DFT results

1. TiZnAu [I4mm]: PBEsol volume of the unit cell 93.93 Å³, number of atoms in the cell 6
2. AgMg [R-3m, no. 166]: PBE+D4 volume of the unit cell (hexagonal axes, Z = 3) 109.2 Å³
3. Ca2MoTc2O12 [C2/c]: r2SCAN volume of the unit cell (68 atoms) 969.0 Å³, volume per atom 14.25 Å³
4. NiY2P2 [P6_3/mmc, no. 194]: r2SCAN volume of the unit cell 191.2 Å³, number of formula units Z 2, volume per atom 19.12 Å³
5. Al3InAs4 [I-42m, no. 121]: r²SCAN+rVV10 volume of the unit cell 382.6 Å³, number of formula units Z 2
6. Y2Os3Be [P63/mmc]: r2SCAN volume of the unit cell 205.4 Å³, number of atoms in the cell 12
7. FeSe2 [I-42d]: r2SCAN volume of the unit cell (Z = 4) 296.9 Å³
8. TaSi3C2Ge2 [P3m1]: PBE volume of the unit cell 115.9 Å³, number of atoms in the cell 8
9. Co4Mn3 [I4/mmm, no. 139]: MEAM (force field) volume of the unit cell (Z = 2) 158.5 Å³
10. Ru2C [Pnnm, no. 58]: LDA volume of the unit cell (6 atoms) 66.26 Å³, volume per atom 11.04 Å³
11. Hf2N2Se [P-3m1, no. 164]: PBEsol volume of the unit cell (Z = 1) 73.47 Å³
12. KRb4Br5 [Immm, no. 71]: r²SCAN+rVV10 volume of the unit cell 782.0 Å³, number of formula units Z 2
13. rhombohedral antimony tritelluride: r²SCAN+rVV10 volume of the unit cell (hexagonal axes) 492.6 Å³, number of atoms in the cell 15, volume per atom 32.84 Å³
14. cubic potassium tin triiodide: r2SCAN volume of the unit cell (5 atoms) 237.7 Å³
15. AgFe [P4/mmm, no. 123]: PBEsol volume of the unit cell (2 atoms) 28.39 Å³, volume per atom 14.20 Å³
16. BaCaNb2O6 [P4/mmm]: r2SCAN volume of the unit cell 132.7 Å³, number of formula units Z 1, volume per atom 13.27 Å³
17. Co2Ir [Cm]: r2SCAN volume of the unit cell 146.0 Å³, number of atoms in the cell 12
18. In2NiSn [P3m1, no. 156]: PET-OMat-S (machine-learned potential) volume of the unit cell (Z = 1) 91.73 Å³, volume per atom 22.93 Å³
19. Pt6Y2P [R-3m, no. 166]: PET-OMAD-S (machine-learned potential) volume of the unit cell (hexagonal axes) 460.9 Å³, number of formula units Z 3, volume per atom 17.07 Å³
20. MgZnSeTe [P3m1, no. 156]: PET-MAD-S 1.6 (machine-learned potential) volume of the unit cell 111.2 Å³, number of formula units Z 1, volume per atom 27.81 Å³
21. AgTi2 [I4/mmm, no. 139]: rVV10 volume of the unit cell (6 atoms) 105.0 Å³
22. MgNiCo2N [P4/mmm, no. 123]: r2SCAN volume of the unit cell (5 atoms) 54.28 Å³
23. Bi2Sn2Hg [I4/mmm, no. 139]: r²SCAN+rVV10 volume of the unit cell 349.4 Å³, number of atoms in the cell 10
24. KLaHf2O6 [Pmm2]: SevenNet-l3i5 (machine-learned potential) volume of the unit cell 141.4 Å³, number of formula units Z 1
25. Nb2Ru2GeSi [Pmc21]: r2SCAN volume of the unit cell 181.4 Å³, number of formula units Z 2
26. Ag2SiTe2Se [Cmc2_1, no. 36]: r2SCAN volume of the unit cell (Z = 4) 681.8 Å³
27. lithium hexahydridoplatinate(IV) [Fm-3m, no. 225]: r2SCAN volume of the unit cell (Z = 4) 299.5 Å³, volume per atom 8.320 Å³
28. NiCo2Mn [P4/mmm, no. 123]: PBEsol volume of the unit cell (4 atoms) 41.22 Å³, volume per atom 10.31 Å³
29. LaYCu4Si4 [Cmmm]: r2SCAN volume of the unit cell (Z = 2) 326.4 Å³
30. CSi3 [Cm]: GFN1-xTB (tight binding) volume of the unit cell 262.8 Å³, number of formula units Z 4, volume per atom 16.43 Å³
31. BaAg2F4 [I41/a]: r2SCAN volume of the unit cell (Z = 4) 492.2 Å³
32. ordered Hf0.5Ti0.5GeO4 [Immm, no. 71]: PET-OMAD-S (machine-learned potential) volume of the unit cell (24 atoms) 250.1 Å³